{"compound": "RaCa4Te5", "space_group": "C2/m", "method": "r²SCAN+rVV10", "volume [Å³/atom]": 34.8}
{"compound": "Be2PN3", "space_group": "Cmc21, orthorhombic", "system": "vacant N site (Vac(N)), at (0.16, 0.17, 0.38) on the 8b Wyckoff position", "method": "DD-RSH-CAM", "remark": "further charges may be stable", "transition level above valence band (-1/-3) [eV]": 5.55, "transition level below conduction band (-1/-3) [eV]": 1.76}
{"compound": "Pt2CoTi3", "space_group": "P4/mmm, tetragonal", "method": "r²SCAN", "permittivity at 633 nm (ε1)": -3.0, "permittivity at 633 nm (ε2)": 21}
{"compound": "Mg2Co2AgZn5", "space_group": "P4/mbm", "method": "r²SCAN", "nearest neighbours (Co–Zn) [Å]": 2.38, "nearest neighbours (Mg–Co) [Å]": 2.58, "nearest neighbours (Ag–Zn) [Å]": 2.78}
{"compound": "Y6PtP2S3", "space_group": "C2/m", "method": "r²SCAN", "volume [Å³/atom]": 22.4}
{"compound": "cubic BN(100) grown on cubic Ge(100)", "method": "r²SCAN+rVV10 with HSE06 band edges", "valence offset (film less substrate) [eV]": -3.69, "conduction offset (film less substrate) [eV]": 1.43}
{"compound": "Ca2OBrF", "space_group": "C2/m", "method": "r²SCAN", "energy above hull [meV/atom]": 60, "cohesive energy [eV/atom]": 5.05, "density [g/cm³]": 3.31}
{"compound": "P-3m1 SnSe2(0001) on P-3m1 CaZn2P2(0001)", "method": "r²SCAN+rVV10 with HSE06 band edges", "valence offset (film less substrate) [eV]": -1.04, "conduction offset (film less substrate) [eV]": -1.27}
{"compound": "ordered Cs0.5Rb0.5N3", "space_group": "I422, tetragonal", "method": "r²SCAN", "formation energy [eV/atom]": -0.18}
{"compound": "AlRuFeV", "space_group": "F-43m, cubic", "system": "holes", "method": "r²SCAN with spin–orbit coupling", "remark": "The undoped crystal's own electrons and holes change the coefficient by 10 μV/K or more up to 10²⁰ per cm³ at 300 K, up to 10²¹ at 600 K and up to 10²¹ at 900 K, and the second set's often at heavier doping and lower temperature too. Those values, of which some even have their sign reversed, hang on the overlap, and on giving electrons and holes the same relaxation time. HSE06 gives these bands a gap of 0.71 eV", "Seebeck coefficient at 600 K (doping 1e+18 per cm³) [μV/K]": -8, "Seebeck coefficient at 600 K (doping 1e+19 per cm³) [μV/K]": -7, "Seebeck coefficient at 600 K (doping 1e+20 per cm³) [μV/K]": 7, "Seebeck coefficient at 600 K (doping 1e+21 per cm³) [μV/K]": 71}
{"compound": "Cu2Pd5Cr", "space_group": "I4/mmm, tetragonal", "system": "fixed CrNi5Cu2 cell", "method": "r²SCAN", "transverse speed of sound in a polycrystal [km/s]": 3.393, "elastic Debye temperature [K]": 512.7}
{"compound": "HfGeS3", "space_group": "Pnma, orthorhombic", "system": "at 300 kelvin", "method": "r²SCAN+rVV10", "median speed (heat carriers along the best direction) [km/s]": 1.8, "median lifetime (heat carriers along the best direction) [ps]": 9.1}
{"compound": "CdTi", "space_group": "P4/nmm, tetragonal", "method": "PBEsol", "shear modulus [GPa]": 28, "Young's modulus [GPa]": 76}
{"compound": "MnSc2Hf2N5", "space_group": "C2/m", "method": "r²SCAN", "density [g/cm³]": 8.34, "energy above competing phases [meV/atom]": 13, "cohesive energy [eV/atom]": 6.62, "states at Fermi level [per eV per atom]": 0.17}
{"compound": "Zn4AuAg", "space_group": "C2/m, monoclinic", "method": "r²SCAN", "absorption of a small sphere in water (400 to 700 nm) [μm²/μm³]": 11, "absorption of a small sphere in water (700 to 1350 nm) [μm²/μm³]": 2.6}
{"compound": "Rh5Y2Sb2", "space_group": "P4/mmm, tetragonal", "method": "r²SCAN", "states at the Fermi level per eV per atom of its element (Y 4d)": 0.33, "states at the Fermi level per eV per atom of its element (Rh 4d)": 0.89, "states at the Fermi level per eV per atom of its element (Sb 5s)": 0.031, "states at the Fermi level per eV per atom of its element (Sb 5p)": 0.21}
{"compound": "NaAg2IrCl6", "space_group": "R-3", "method": "r²SCAN", "mean Bader charge (Na) [e]": 0.89, "mean Bader charge (Ag) [e]": 0.60, "mean Bader charge (Ir) [e]": 1.08, "mean Bader charge (Cl) [e]": -0.53}
{"compound": "PtNi3Si4 (001)", "space_group": "Pm, monoclinic", "system": "outermost layer half a layer of Si, subsurface Ni, Ni, Si and Si and, on the other side, outermost layer half a layer of Si, subsurface Si and Pt", "method": "r²SCAN", "mean surface energy [J/m²]": 1.74, "mean tensile surface stress averaged over directions [N/m]": 1.4}
{"compound": "Sn2GeAsP2", "space_group": "Fmm2", "method": "r²SCAN", "colour CIELAB (L*)": 78, "colour CIELAB (a*)": 0.00, "colour CIELAB (b*)": -8, "colour CIELAB (C*)": 8}
{"compound": "olivine-type sodium tetrachlorozincate", "system": "at 300 kelvin", "method": "r²SCAN", "cubic forces at classical thermal displacements percent of harmonic": 29, "four phonon percent of heat carrying phonons scattering": 16, "tunnelling percent of conductivity": 26}
{"compound": "amorphous Zr92La8 oxynitride with 12% N", "method": "r²SCAN+rVV10", "remark": "a learned potential made the glass", "density [g/cm³]": 5.64}
{"compound": "MgMn2F6", "space_group": "P42/mnm", "method": "r²SCAN+U", "isochoric specific heat at 298 K [J/(g K)]": 0.773}
{"compound": "BeCd3Se4", "space_group": "P-43m, cubic", "system": "electrons", "method": "r²SCAN with spin–orbit coupling", "highest power factor over relaxation time (300 K) [×10¹⁰ W/(m K² s)]": 1.5, "highest power factor over relaxation time (600 K) [×10¹⁰ W/(m K² s)]": 4.1, "highest power factor over relaxation time (900 K) [×10¹⁰ W/(m K² s)]": 7.3}
{"compound": "Cu2B2SeS3", "space_group": "C2, monoclinic", "system": "temperature: 300, mass of: Cu, mass: 107.9", "method": "Boltzmann equation in r²SCAN, with Cu's mass set to 107.9", "mean lattice thermal conductivity at 300 K by the Boltzmann equation in r2SCAN, with one element's mass changed [W/(m K)]": 8.53, "lattice thermal conductivity in its best direction at 300 K by the Boltzmann equation in r2SCAN, with one element's mass changed [W/(m K)]": 9.37, "lattice thermal conductivity in its worst direction at 300 K by the Boltzmann equation in r2SCAN, with one element's mass changed [W/(m K)]": 7.53, "ratio of the best direction's lattice thermal conductivity to the worst's at 300 K by the Boltzmann equation in r2SCAN, with one element's mass changed": 1.24, "mean lattice thermal conductivity with one isotope of each element at 300 K by the Boltzmann equation in r2SCAN, with one element's mass changed [W/(m K)]": 8.67, "mean width of the phonons, as a share of their frequency, at 300 K by the Boltzmann equation in r2SCAN, with one element's mass changed [%]": 1.83}
{"compound": "a-Y2O3 on a GaN substrate", "method": "r²SCAN with hybrid band edges", "remark": "a learned potential made the glass; this method failed a lab check: barrier for electrons", "electron barrier [eV]": 1.43}
{"compound": "AuNaF2", "space_group": "P63/mmc, hexagonal", "system": "fixed NaAgF2 cell", "method": "TASK", "onset of strong absorption (10 per μm) [eV]": 3.147, "reflectance at 589 nm [%]": 9.655, "refractive index at 589 nm": 1.900, "extinction coefficient at 589 nm": 0.050, "refractive index at 193 nm": 1.563, "extinction coefficient at 193 nm": 0.396}
{"compound": "Cu3Pt4Pd2", "space_group": "P3m1, trigonal", "method": "r²SCAN", "mean Bader charge (Pd) [e]": -0.07, "mean Bader charge (Pt) [e]": -0.20, "mean Bader charge (Cu) [e]": 0.31}
{"compound": "film of CsCl-type LiTl(110) on D8m V5Si3(101)", "method": "r²SCAN+rVV10", "work of separation [J/m²]": 1.91, "shortest distance across [Å]": 2.61, "contact potential [eV]": -0.669}
{"compound": "PaCoTlS3", "space_group": "Cmcm, orthorhombic", "method": "r²SCAN", "sizes of spin moments (with spin-orbit coupling, Co) [μB]": 1.69, "sizes of spin moments (with spin-orbit coupling, Pa) [μB]": 0.50, "net spin moment (with spin-orbit coupling) [μB per formula unit]": 1.03}
{"compound": "Zn2ScLa", "space_group": "Fm-3m, cubic", "method": "r²SCAN", "magnetisation [T]": 0.058, "spin polarisation at Fermi level [%]": 15}
{"compound": "W2CoPt", "space_group": "Pmm2", "method": "PBEsol", "lowest optical phonon at the zone centre (negative if imaginary) [cm⁻¹]": 94.49, "electron-phonon coupling constant λ": 0.251, "electrons' mean free path at 300 K [nm]": 9.123}
{"compound": "kesterite-type CZTSe", "system": "Al incorporated on the Zn sublattice (Al(Zn)), at the chemical potential limit most favorable to the defect", "method": "r²SCAN with HSE06 band edges", "formation energy with Fermi level in mid gap [eV]": 0.23}